crystal	symmetry	method	result
rhombohedral PuZnCd₂O₆	R3	r2SCAN meta-GGA	hole eff. mass (ab plane) 3.1 mₑ
rhombohedral CaPbC₂O₆	R3̄	r2SCAN meta-GGA	hole eff. mass (ab plane) 3.7 mₑ; mh* (∥ c) 22 mₑ
monoclinic Tl₃CsSe₂	C2/m	r²SCAN+rVV10	hole effective mass along the b axis 0.74 mₑ; hole effective mass at 15° from [101] 0.86 mₑ; hole effective mass at 18° from [101̄] 2.9 mₑ
orthorhombic PdFr₂P₂	Cmcm	r²SCAN+rVV10	mh* (∥ c) 0.58 mₑ; mh* (∥ a) 1.2 mₑ; hole effective mass along the b axis 4.0 mₑ